At the HSE06 level, a random substitutional alloy of Cu₂ZnGeS₂Se₂ [No. 121] shows a computed band-gap bowing of 0.11 eV.